Simulation summary

At the HSE06 level, Ta2W2Ir [I4/mmm] shows a unit-cell volume (10 atoms) of 163.2 Å³.